At the SG4 level, tetragonal Rb2LiIrCl6 [I4/m, no. 87] shows a volume of the unit cell (20 atoms) of 479.7 Å³.
According to r2SCAN+rVV10, orthorhombic RbTlMoS4 [Cmcm, no. 63] has a volume of the unit cell of 860.4 Å³ and a number of atoms in the cell of 28.
According to MACE-MPA-0 (machine-learned potential), B5AlN4As2 [R3] has a volume of the unit cell (hexagonal axes, 36 atoms) of 366.9 Å³ and a volume per atom of 10.19 Å³.
According to PBEsol, orthorhombic ZrTiW [Imma, no. 74] has a volume of the unit cell of 216.9 Å³ and a number of formula units Z of 4.
According to r2SCAN, trigonal AcPtSnO6 [P-31c, no. 163] has a volume of the unit cell of 266.0 Å³ and a number of atoms in the cell of 18.
According to r2SCAN, ZnZrO3 [R3c] has a volume of the unit cell (hexagonal axes, 30 atoms) of 350.5 Å³ and a volume per atom of 11.68 Å³.
At the SCAN+rVV10 level, alpha-TiPt shows a volume of the unit cell (Z = 2) of 59.83 Å³ and a volume per atom of 14.96 Å³.
At the MACE-MPA-0 (machine-learned potential) level, cubic NaSrNbBiO6 [F-43m, no. 216] shows a volume of the unit cell of 601.4 Å³ and a number of formula units Z of 4.
According to PBEsol, monoclinic Rb2CaMn2Te4 [C2/m, no. 12] has a volume of the unit cell (Z = 2) of 590.7 Å³.
At the r2SCAN+U level, monoclinic BaMnP2O7 [P21/c, no. 14] shows a volume of the unit cell (Z = 4) of 619.5 Å³.
According to PBEsol, CaCd2P2 [P-3m1] has a volume of the unit cell of 108.2 Å³ and a number of formula units Z of 1.
At the PET-OMat-S (machine-learned potential) level, tetragonal KLaZr2Se6 [P4/mmm, no. 123] shows a volume of the unit cell (10 atoms) of 287.2 Å³.
According to r2SCAN, cubic Li5Mg4SiAs3 [P-43m, no. 215] has a volume of the unit cell of 242.8 Å³ and a number of formula units Z of 1.
According to LDA, pyrite-type SiO2 [Pa-3] has a volume of the unit cell of 87.18 Å³ and a number of formula units Z of 4.
At the r2SCAN level, hexagonal CaUF6 [P-6m2, no. 187] shows a volume of the unit cell (Z = 1) of 100.2 Å³.
According to HSE06, TiNi2Zn [P4/mmm] has a volume of the unit cell (Z = 1) of 50.54 Å³.
According to r2SCAN, tetragonal VPd5Al [P4/mmm, no. 123] has a volume of the unit cell of 106.0 Å³ and a number of formula units Z of 1.
According to PET-MAD-S 1.6 (machine-learned potential), alpha-ThSi2-type lanthanum disilicide has a volume of the unit cell of 258.2 Å³, a number of atoms in the cell of 12 and a volume per atom of 21.52 Å³.
According to BEEF-vdW, trigonal SrPbCu2As2 [P-3m1, no. 164] has a volume of the unit cell (6 atoms) of 137.3 Å³.
According to r2SCAN, monoclinic PbGe3Si14C2 [Pm, no. 6] has a volume of the unit cell (Z = 1) of 388.0 Å³ and a volume per atom of 19.40 Å³.
At the PET-OMat-S (machine-learned potential) level, orthorhombic Ta2Ti3C5 [Immm, no. 71] shows a volume of the unit cell of 212.7 Å³ and a number of atoms in the cell of 20.
According to HSE06, monoclinic Ag2In2Te3Se [C2, no. 5] has a volume of the unit cell of 521.7 Å³ and a number of formula units Z of 2.
According to r2SCAN, orthorhombic Ta3Ga [Cmmm, no. 65] has a volume of the unit cell of 138.8 Å³ and a number of formula units Z of 2.
According to r2SCAN, tetragonal Cu2PtIn [P4/mmm, no. 123] has a volume of the unit cell of 58.52 Å³ and a number of atoms in the cell of 4.